Calculated properties

Task: estimate the DFT (r2SCAN) result for Zr6FeAu2 (P-62m).
Answer: saturation magnetic polarisation Js 0.007 T and spin polarization P at the Fermi energy -7 %

Q: What does hybrid DFT (HSE06) give for an atomically thin sheet of In2ZrI6 (R-3) (4L)?
A: The computed energy band gap is 1.95 eV.

Q: What does DFT (r2SCAN) give for the (110) surface of MnN (F-43m)?
A: The work function Φ is 4.51 eV.

Q: What does DFT (r2SCAN) give for Sr2MgAlIn2 (Cm) (uniaxial strain ε = +2.25% along [010])?
A: The near-Fermi-level density of states (DOS, window half-width ≈ 0.2 eV) is 0.385 states/eV per atom, the E(ε) − E(0) is 3.168 meV/atom and the stress along the uniaxial loading direction (positive for tension) is 1.478 GPa.

Task: estimate the hybrid DFT (HSE06) result for Cr6AlGaN2 (Fm-3m).
Answer: atomic volume 10.7 Å^3/atom

Q: What does DFT (r2SCAN) give for Si-site C (C_Si) in Al25O62.5Si12.5 glass (averaged over sites, EF = E_VBM, μC from graphite, μ_Si from elemental Si) (remark: the same calculation in HSE06 failed its lab check; a learned potential made the glass)?
A: The formation energy E^f[X^q] at q = +1 is 5.83 eV, the formation energy E^f[X^q] at q = 0 is 5.74 eV, the formation energy E^f[X^q] at q = -1 is 10.10 eV and the formation energy E^f[X^q] at q = -2 is 12.62 eV.

Q: What does DFT (r2SCAN) give for MgZr(SO4)3 (R3c)?
A: The refractive index for light polarized perpendicular to the c axis is 1.602 and the nc is 1.581.

Q: What does DFT (r2SCAN) give for BaPtZn (Pnma)?
A: The volume-normalized absorption cross section of a small nanosphere in water (400–700 nm) is 21 μm²/μm³ and the volume-normalized absorption cross section of a small nanosphere in water (700–1350 nm) is 5.5 μm²/μm³.